DFT results

r²SCAN+rVV10 gives a Cu2WS4/MoSTe heterobilayer an areal binding energy of 14.81 meV Å⁻², an interlayer distance of 3.496 Å and an interface dipole Δ of 0.084 eV.
r²SCAN+rVV10 gives a phosphorene/GaSe heterobilayer an areal binding energy of 15.67 meV Å⁻², an interlayer distance of 3.536 Å and an interface dipole Δ of 0.105 eV.
r²SCAN+rVV10 gives a PtTeSe/PtS2 heterobilayer an areal binding energy of 15.1 meV Å⁻², an interlayer distance of 3.35 Å and an interface dipole Δ of 0.0293 eV.
r²SCAN+rVV10 predicts that a WSe2/MoSi2N4 heterobilayer has an areal binding energy of 19.2 meV Å⁻², an interlayer distance of 3.41 Å and an interface dipole Δ of 0.124 eV.
r²SCAN+rVV10 predicts that WTeSe on PtTe2 has an areal binding energy of 16.0 meV Å⁻², an interlayer distance of 3.63 Å and an interface dipole Δ of 0.0360 eV.
r²SCAN+rVV10 predicts that a BiTeBr/MgAl2S4 heterobilayer has an areal binding energy of 10.5 meV Å⁻², an interlayer distance of 3.39 Å and an interface dipole Δ of 0.0311 eV.
r²SCAN+rVV10 gives an InSe/PtSe2 heterobilayer an areal binding energy of 12.9 meV Å⁻², an interlayer distance of 3.47 Å and an interface dipole Δ of -0.0111 eV.
r²SCAN+rVV10 gives a CdI2/BiOI heterobilayer an areal binding energy of 9.99 meV Å⁻², an interlayer distance of 3.80 Å and an interface dipole Δ of -0.0200 eV.